With r2SCAN, we obtain for Sc2C (#141) (lattice fixed to that of Sc2O) a mean nearest-neighbour distance of 2.190 angstrom and a mean C-site bond distance (CN = 6) of 2.222 angstrom. Calculations on Ag2SiO5 (P-1) with r2SCAN yield a crystallographic density Dx of 4.71 g cm⁻³, an E_compound − E_competing phases of 51 meV/atom, an E_coh of 4.24 eV per atom and a Fermi-level density of states of 0.16 per eV per atom. Calculations on TiNiAl (#189) with r2SCAN yield a free-carrier plasma energy without interband screening of 2.34 eV, a lowest bare plasma energy over all polarisations of 0.78 eV, a ħω of the lowest plasmon of 16.17 eV, a plasmonic quality factor −ε1/ε2 at 633 nm of 0.02, an absorptance averaged over the solar spectrum in the opaque limit of 41 % and a fraction of daylight transmitted by a 10-nm-thick film of 19 %. Calculations on CsErZnSe3 (#63) (for T = 600 K) with r²SCAN+rVV10 yield a v_median of heat carriers along the axis of smallest κ of 1.1 km/s and a median lifetime of heat-carrying phonons along the direction of lowest thermal conductivity of 8.4 ps. With MACE-MPA-0 (machine-learned potential), we obtain for Ag3PS3 (R3c) (remark: doubtful: it relaxed to a cell whose proportions differ from the given one's by over 8%) a bulk modulus B0 of 32 GPa. Calculations on Co4Ga3Ge (R3) with r2SCAN yield an orbital-resolved DOS at EF for Co 3d (eV⁻¹ per Co atom) of 1.34, an orbital-resolved DOS at EF for Ga 4s (eV⁻¹ per Ga atom) of 0.033, an orbital-resolved DOS at EF for Ga 4p (eV⁻¹ per Ga atom) of 0.13, an orbital-resolved DOS at EF for Ge 4s (eV⁻¹ per Ge atom) of 0.031 and an orbital-resolved DOS at EF for Ge 4p (eV⁻¹ per Ge atom) of 0.12. Calculations on VWTe4 (#8) with r²SCAN+rVV10 yield a G-modulus of 24.5 GPa, a modulus of elasticity in tension of 62.3 GPa, a Poisson's coefficient ν of 0.27, a crystallographic density Dx of 8.25 g cm⁻³, a bulk modulus (K) of 39.6 GPa and a Ranganathan–Ostoja-Starzewski anisotropy index of 5.6. Calculations on GdBiO3 (#8) with r2SCAN (remark: has imaginary modes) yield a most negative phonon frequency of -15 cm^-1, an upper limit of the phonon spectrum of 619 cm^-1 and a maximum ωLO(Γ) of 619 cm^-1. With r²SCAN+U, we obtain for Ag2NiRhF8 (#10) (for T = 300 K) a median heat-carrier speed in the most thermally conductive direction of 1.8 km/s and a median lifetime of heat-carrying phonons along the direction of highest thermal conductivity of 1.3 ps. Calculations on Ti2CrFeIr2Al2 (P-4m2) with r2SCAN yield a bulk modulus B0 of 185 GPa. Calculations on Hf2Ir6B (#225) with r2SCAN yield a mean net atomic charge of Hf from Bader analysis of 1.95 e, a mean net atomic charge of Ir from Bader analysis of -0.69 e and a mean net atomic charge of B from Bader analysis of 0.26 e. Calculations on a two-dimensional (2D) nanosheet of SnZnTe2 with HSE06 (remark: doubtful) yield an electron affinity χ of 4.43 eV. Calculations on the neutral O vacancy (V(O)) (site 3 of 4) in LaTi2AlO6 (#26) (40-atom supercell, referenced to the pure elements) with LDA (remark: doubtful: it includes the strain energy of another functional's geometry) yield a formation energy E_f of 6.55 eV. Calculations on electron transport in KNaS (#62) with HSE06 + spin-orbit coupling yield a S (900 K, doping 1e+18 cm⁻³) of -484 uV/K, a S (900 K, doping 1e+19 cm⁻³) of -289 uV/K and a S (900 K, doping 1e+20 cm⁻³) of -119 uV/K. Calculations on Pt8Zn2Si (#12) with r2SCAN yield an Im ε_inter at ħω = 3 eV of 12 and an Im ε_inter at ħω = 5 eV of 6.7. Calculations on BaCu2 (#141) with r2SCAN (remark: metallic, and in good metals electrons carry most of the heat) yield a bulk modulus divided by modulus of rigidity of 2.22, a longitudinal speed of sound of 3.39 km/s, a transverse speed of sound of 1.80 km/s, an average sound velocity of 2.01 km/s, a Debye temp. of 206 K and an amorphous limit of the lattice thermal conductivity of 0.46 W/m-K.